Crystal, Symmetry, Theory, Result
Sr6CdZr(BO3)6, R-3, r²SCAN, electron Frohlich coupling 4.19; electron polaron binding 236 meV; electron polaron mass 3.0 m_e; hole Frohlich coupling 8.74; mean longitudinal polar phonon 53 meV
Sc2AlF9, P-3m1, r²SCAN, electron Frohlich coupling 11.2; hole Frohlich coupling 10.0; mean longitudinal polar phonon 69 meV
Ba2CaO3, P-3m1, r²SCAN, electron Frohlich coupling 2.76; electron polaron binding 157 meV; electron polaron mass 1.0 m_e; hole Frohlich coupling 6.00; mean longitudinal polar phonon 55 meV
Zn2MoO4(TeO3), P21, r²SCAN, electron Frohlich coupling 4.37; electron polaron binding 216 meV; mean longitudinal polar phonon 46 meV
GeSi2S6, C2/c, r²SCAN, electron Frohlich coupling 0.944; electron polaron binding 43 meV; electron polaron mass 0.75 m_e; hole Frohlich coupling 1.28; hole polaron binding 58 meV; hole polaron mass 1.5 m_e
calcium gallogermanate, C2, r²SCAN, electron Frohlich coupling 3.06; electron polaron binding 140 meV; electron polaron mass 0.74 m_e; mean longitudinal polar phonon 44 meV
CaAg2O4, I41/a, r²SCAN, electron Frohlich coupling 1.19; electron polaron binding 58 meV; electron polaron mass 2.4 m_e; hole Frohlich coupling 1.95; hole polaron binding 97 meV; hole polaron mass 6.0 m_e
In2SiTe, I-42d, r2SCAN+rVV10 and r2SCAN, electron Frohlich coupling 0.116; electron polaron binding 2.4 meV; electron polaron mass 0.063 m_e; hole Frohlich coupling 0.266; hole polaron binding 5.5 meV; hole polaron mass 0.31 m_e
Ag2Al2Se3S, C2, r²SCAN, electron Frohlich coupling 0.460; electron polaron binding 15 meV; electron polaron mass 0.20 m_e; mean longitudinal polar phonon 33 meV
half-Heusler TiCoSb, F-43m, r²SCAN, electron Frohlich coupling 0.529; electron polaron binding 22 meV; electron polaron mass 2.2 m_e; hole Frohlich coupling 0.417; hole polaron binding 17 meV; hole polaron mass 1.2 m_e
Ho2Be2SiO7, P-421m, r²SCAN, electron Frohlich coupling 2.23; electron polaron binding 164 meV; electron polaron mass 0.92 m_e; mean longitudinal polar phonon 71 meV
ZnInGaSe2S2, C2, r²SCAN, electron Frohlich coupling 0.570; electron polaron binding 18 meV; electron polaron mass 0.22 m_e; hole Frohlich coupling 1.08; hole polaron binding 34 meV; mean longitudinal polar phonon 31 meV
AgIn2SbO6, R3, r²SCAN, electron Frohlich coupling 0.922; electron polaron binding 53 meV; electron polaron mass 0.24 m_e; hole Frohlich coupling 5.61; mean longitudinal polar phonon 57 meV
potassium nonahydridorhenate(VII), P-62m, r²SCAN, electron Frohlich coupling 10.9; mean longitudinal polar phonon 25 meV
Zn3TeSe2, Cc, r2SCAN+rVV10 and r2SCAN, electron Frohlich coupling 0.315; electron polaron binding 9.2 meV; electron polaron mass 0.13 m_e; hole Frohlich coupling 0.649; hole polaron binding 19 meV; mean longitudinal polar phonon 29 meV
Ca3Ti2O7, Imm2, r²SCAN, electron Frohlich coupling 3.04; electron polaron binding 248 meV; hole Frohlich coupling 3.31; hole polaron binding 269 meV
ScTiSbO6, P-31c, r²SCAN, electron Frohlich coupling 3.05; electron polaron binding 247 meV; hole Frohlich coupling 5.26; mean longitudinal polar phonon 78 meV
Ruddlesden-Popper strontium orthostannate, I4/mmm, r²SCAN, electron Frohlich coupling 2.34; electron polaron binding 123 meV; electron polaron mass 0.58 m_e; hole Frohlich coupling 5.16; hole polaron binding 282 meV; mean longitudinal polar phonon 51 meV
GaSiSe3, P-31m, r2SCAN+rVV10 and r2SCAN, electron Frohlich coupling 0.463; electron polaron binding 11 meV; electron polaron mass 0.15 m_e; hole Frohlich coupling 1.44; hole polaron binding 35 meV; hole polaron mass 1.4 m_e
MgAl2SiN4, I-42m, r²SCAN, electron Frohlich coupling 0.801; electron polaron binding 89 meV; electron polaron mass 0.46 m_e; mean longitudinal polar phonon 110 meV
beta-PtO2, Pnnm, r²SCAN, electron Frohlich coupling 0.132; electron polaron binding 8.9 meV; mean longitudinal polar phonon 68 meV
α-La2WO6, -, r²SCAN, electron Frohlich coupling 3.63; electron polaron binding 241 meV; mean longitudinal polar phonon 63 meV
LiBr·H2O, Cmcm, r²SCAN, electron Frohlich coupling 2.91; electron polaron binding 128 meV; electron polaron mass 0.72 m_e; mean longitudinal polar phonon 42 meV
silicon monoselenide, Cmc21, r2SCAN+rVV10 and r2SCAN, electron Frohlich coupling 0.600; electron polaron binding 11 meV; electron polaron mass 0.46 m_e; hole Frohlich coupling 0.906; hole polaron binding 16 meV; hole polaron mass 1.1 m_e